First-principles data

BaLaSi4N7 (P63mc, No. 186) | r2SCAN | heat capacity at constant volume (50 K): 32 J/(mol K) | heat capacity at constant volume (100 K): 81 J/(mol K) | heat capacity at constant volume (200 K): 156 J/(mol K) | heat capacity at constant volume (298 K): 209 J/(mol K) | heat capacity at constant volume (600 K): 282 J/(mol K) | heat capacity at constant volume (1000 K): 308 J/(mol K)
ilmenite-type MgGeO3 | r2SCAN | vib. entropy (50 K): 1.5 J/(mol K) | vib. entropy (100 K): 10.0 J/(mol K) | vib. entropy (200 K): 39.0 J/(mol K) | vib. entropy (298 K): 69.0 J/(mol K) | vib. entropy (600 K): 140.5 J/(mol K) | vib. entropy (1000 K): 200.5 J/(mol K); vs expt.: MgGeO3 (phase not stated): standard entropy = 70.5 J/(mol K) (298 K)
CrMoS4 (P-6m2) | r2SCAN+rVV10 | vib. entropy (50 K): 6.6 J/(mol K) | vib. entropy (100 K): 27.0 J/(mol K) | vib. entropy (200 K): 81.0 J/(mol K) | vib. entropy (298 K): 127.8 J/(mol K) | vib. entropy (600 K): 222.6 J/(mol K) | vib. entropy (1000 K): 297.0 J/(mol K)
NiPt3 (Pmmn, No. 59) | r2SCAN | ΔE_hull: 93 meV atom⁻¹ | atomisation energy per atom: 5.43 eV per atom | density of states at the Fermi level: 1.15 per eV per atom | bare linear specific-heat coefficient γb: 10.84 mJ/(mol K²) | D_calc: 18.55 g cm⁻³ | formation enthalpy with spin-orbit coupling: -0.006 eV per atom
amorphous Ni61Si33Ta6 | r2SCAN (remark: a learned potential made the glass; some cells are partly ordered) | density of states at the Fermi level: 0.46 per eV per atom | Sommerfeld parameter γ without mass enhancement: 1.3 ×10⁻⁴ k_B/K per atom
Lu6MnAs2 (P-62m, No. 189) | PBEsol+DMFT | electronic specific heat coefficient: 20.520 mJ/(mol K²)
ZrCr2Al4 (I4/mmm, No. 139) | r2SCAN | ΔE_hull: 68 meV atom⁻¹ | atomisation energy per atom: 4.19 eV per atom | density of states at the Fermi level: 0.16 per eV per atom | bare linear specific-heat coefficient γb: 2.66 mJ/(mol K²) | D_calc: 4.53 g cm⁻³
WSi2N4 (P-6m2) | r2SCAN+rVV10, harmonic | r2SCAN first phonon gap ω_top/ω_bottom (no gap = 1): 1.11 | phonon zero-point energy computed with the r2SCAN functional: 107.6 meV atom⁻¹ | entropy of lattice vibrations at 298 K at the r2SCAN level: 70.0 J/(mol K)
Pt3Zn5Sn2 (P63/mmc, No. 194) | PET-MAD, harmonic, at constant volume, on a structure that the potential relaxed and DFT didn't | harmonic heat capacity at 298 K by a learned potential: 241 J/(mol K)
Td-NbIrTe4 | r2SCAN+rVV10 | ΔE_hull: 0.0 meV atom⁻¹ | atomisation energy per atom: 4.53 eV per atom | density of states at the Fermi level: 0.17 per eV per atom | bare linear specific-heat coefficient γb: 2.40 mJ/(mol K²) | D_calc: 8.28 g cm⁻³ | formation enthalpy with spin-orbit coupling: -0.457 eV per atom
HfPd5Pt6 (P2/m, No. 10) | r2SCAN | ΔE_hull: 11 meV atom⁻¹ | atomisation energy per atom: 5.48 eV per atom | density of states at the Fermi level: 1.16 per eV per atom | bare linear specific-heat coefficient γb: 32.8 mJ/(mol K²) | D_calc: 16.89 g cm⁻³ | formation enthalpy with spin-orbit coupling: -0.392 eV per atom
NbW4Mo5 (P4/mmm, No. 123) | r2SCAN | ΔE_hull: 8 meV atom⁻¹ | atomisation energy per atom: 6.69 eV per atom | density of states at the Fermi level: 0.51 per eV per atom | bare linear specific-heat coefficient γb: 12.1 mJ/(mol K²) | D_calc: 13.62 g cm⁻³ | formation enthalpy with spin-orbit coupling: -0.035 eV per atom